According to r2SCAN with HSE06 band edges, the Al_Si defect in Hf3SiO8 [I-42m] (Δμ at the growth limit of lowest defect ΔH_f) has a formation energy (E_F = E_g/2) of -0.88 eV.
At the r2SCAN+rVV10 with HSE06 band edges level, Ho on Y's site in YCuTe2 [P3m1] (in the growth that favours it most) shows a formation energy (E_F = E_g/2) of 0.05 eV.
According to r2SCAN with HSE06 band edges, Zn vacancy in CdZn3S4 [P-43m] (in the growth that favours it most) has a formation energy (E_F = E_g/2) of 1.50 eV.
At the r2SCAN+rVV10 with HSE06 band edges level, F on Te's site in BiSb3Te6 [R-3m] (site 18h at 0.16 0.84 0.12, in the growth that favours it most) (remark: further charges may be stable) shows a formation energy (E_F = E_g/2) of 1.48 eV.
According to r2SCAN with HSE06 band edges, Fe on Zn's site in CdZn4Se5 [I-4m2] (site 4e at 0 0 0.39, in the growth that favours it most) has a formation energy (E_F = E_g/2) of 0.29 eV.
At the r2SCAN with HSE06 band edges level, the N_O defect in rubidium molybdenyl iodate [Pna21] (Wyckoff 4a, (x, y, z) = (0.06, 0.52, 0.97), μ_i fixed by the compound's decomposition products) (remark: further charges may be stable) shows a formation energy (E_F = E_g/2) of 5.57 eV.
According to r2SCAN with HSE06 band edges, O vacancy in Ca2Hf7O16 [R-3] (site 6c at 0 0 0.43, in the growth that favours it most) (remark: further charges may be stable) has a formation energy (E_F = E_g/2) of -1.62 eV.
According to r2SCAN with HSE06 band edges, the O_i defect in YAM [P21/c] (Δμ at the growth limit of lowest defect ΔH_f) has a formation energy (E_F = E_g/2) of 0.63 eV.
At the r2SCAN with HSE06 band edges level, the In_Cd defect in Cd5OS4 [I-4m2] (at (0, 0, 0.22), Wyckoff 4e, for the growth condition that minimizes the defect's E_f) (remark: further charges may be stable) shows a formation energy (E_F = E_g/2) of -0.21 eV.
At the r2SCAN+rVV10 with HSE06 band edges level, the V_Se defect in BaYCuTe2Se [Cmcm] (Δμ at the growth limit of lowest defect ΔH_f) (remark: further charges may be stable) shows a formation energy (E_F = E_g/2) of 2.76 eV.
According to r2SCAN with HSE06 band edges, the Al_Mg defect in magnesium selenite [Pnma] (Δμ at the growth limit of lowest defect ΔH_f) (remark: further charges may be stable) has a formation energy (E_F = E_g/2) of 2.13 eV.
According to r2SCAN with HSE06 band edges, the Zr_Sr defect in Sr4Zr3TiO12 [P-1] (Wyckoff 2i, x = 0.5, y = 0.98, z = 0.74, growth conditions giving the defect its lowest formation energy) (remark: further charges may be stable) has a formation energy (E_F = E_g/2) of -2.39 eV.
According to r2SCAN with HSE06 band edges, the Nb_W defect in kiddcreekite Cu6SnWS8 (Δμ at the growth limit of lowest defect ΔH_f) has a formation energy (E_F = E_g/2) of 0.40 eV.
At the r2SCAN with HSE06 band edges level, the V_Ca defect in Ca4NiO6 [R-3c] (Wyckoff 6a, (x, y, z) = (0, 0, 0.25), μ_i fixed by the compound's decomposition products) (remark: further charges may be stable) shows a formation energy (E_F = E_g/2) of 2.20 eV.
At the r2SCAN with HSE06 band edges level, the C_O defect in Ba2Ga6O11 [Pnnm] (8h site at (0.14, 0.95, 0.16), under the most favorable growth conditions for the defect) (remark: further charges may be stable) shows a formation energy (E_F = E_g/2) of 4.27 eV.
According to r2SCAN with HSE06 band edges, the V_O defect in Li2Mg2P3O9N [P213] (12b site (0.01, 0.89, 0.21), in equilibrium with the compound's decomposition products) (remark: further charges may be stable) has a formation energy (E_F = E_g/2) of 1.51 eV.
At the r2SCAN with HSE06 band edges level, Sc on Ag's site in AgScS2 [P-3m1] (in the growth that favours it most) (remark: further charges may be stable) shows a formation energy (E_F = E_g/2) of 1.11 eV.
At the r2SCAN+rVV10 with HSE06 band edges level, the H_i defect in Ag2InGaSe4 [I-4] (Δμ at the growth limit of lowest defect ΔH_f) (remark: further charges may be stable) shows a formation energy (E_F = E_g/2) of 1.36 eV.
At the r2SCAN+rVV10 with HSE06 band edges level, the Sb_Te defect in wurtzite cadmium telluride [P63mc] (Δμ at the growth limit of lowest defect ΔH_f) (remark: further charges may be stable) shows a formation energy (E_F = E_g/2) of 0.61 eV.
At the r2SCAN with HSE06 band edges level, the V_Cu defect in CuScHfSe4 [Imma] (Δμ at the growth limit of lowest defect ΔH_f) shows a formation energy (E_F = E_g/2) of 0.15 eV.
At the r2SCAN with HSE06 band edges level, N on Se's site in Mg2Zn3SeS4 [I-4m2] (in the growth that favours it most) (remark: further charges may be stable) shows a formation energy (E_F = E_g/2) of 1.46 eV.
At the r2SCAN with HSE06 band edges level, the F_O defect in KScO2 [R-3m] (Δμ at the growth limit of lowest defect ΔH_f) (remark: further charges may be stable) shows a formation energy (E_F = E_g/2) of -0.24 eV.
According to r2SCAN with HSE06 band edges, the Ge_In defect in MgZrIrIn [F-43m] (Δμ at the growth limit of lowest defect ΔH_f) has a formation energy (E_F = E_g/2) of 0.90 eV.
According to r2SCAN+rVV10 with HSE06 band edges, Se vacancy in Bi2Se2S [Pnma] (site 4c at 0.22 0.25 0.3, in the growth that favours it most) (remark: further charges may be stable) has a formation energy (E_F = E_g/2) of 0.23 eV.